| Compound | Symmetry | Theory | Result |
|---|---|---|---|
| C$_6$H$_{10}$N$_8$S$_2$ | C2/c, #15 | r2SCAN+rVV10 | sulfur electric field gradient (V$_{zz}$) -23.5 ×10²¹ V/m²; η of the EFG at S 0.83; magnitude of the S quadrupole coupling constant 39.4 MHz; frequency of the uppermost S NQR line 21.8 MHz |
| lanthanum nickel palladium germanide (La$_3$Ni$_2$Pd$_2$Ge$_4$) | Immm, #71 | DFT-r2SCAN | nickel electric field gradient (V$_{zz}$) -0.27 ×10²¹ V/m²; η of the EFG at Ni 0.33; magnitude of the Ni quadrupole coupling constant 1.05 MHz; frequency of the uppermost Ni NQR line 0.532 MHz; palladium electric field gradient (V$_{zz}$) 17.7 ×10²¹ V/m²; η of the EFG at Pd 0.20 |
| Ca$_2$Ag$_6$Al$_3$ intermetallic | R$\bar{3}$c, #167 | DFT-r2SCAN | aluminum electric field gradient (V$_{zz}$) -1.35 ×10²¹ V/m²; η of the EFG at Al 0.49; magnitude of the Al quadrupole coupling constant 4.79 MHz; frequency of the uppermost Al NQR line 1.38 MHz |
| cubic NbSrO$_3$ | - | DFT-r2SCAN | strontium electric field gradient (V$_{zz}$) 0.00 ×10²¹ V/m²; niobium electric field gradient (V$_{zz}$) 0.00 ×10²¹ V/m²; oxygen electric field gradient (V$_{zz}$) -0.46 ×10²¹ V/m²; η of the EFG at O 0.00; magnitude of the O quadrupole coupling constant 0.288 MHz; frequency of the uppermost O NQR line 0.086 MHz |